1. cubic GaP, temperature: 600: Boltzmann equation in r²SCAN mean lattice thermal conductivity at 600 K by the Boltzmann equation in r2SCAN 42.35 W/(m K), lattice thermal conductivity in its worst direction at 600 K by the Boltzmann equation in r2SCAN 42.35 W/(m K), ratio of the best direction's lattice thermal conductivity to the worst's at 600 K by the Boltzmann equation in r2SCAN 1.00, mean width of the phonons, as a share of their frequency, at 600 K by the Boltzmann equation in r2SCAN 1.38 %